hybrid DFT (HSE06) gives YAg2Cl5 (C2/c) a calculated minimum direct band gap of 4.39 eV and a calculated energy gap including spin-orbit interaction of 4.18 eV.

hybrid DFT (HSE06) gives AgBr4Cl (P-1) a calculated minimum direct band gap of 2.34 eV and a calculated energy gap including spin-orbit interaction of 2.25 eV.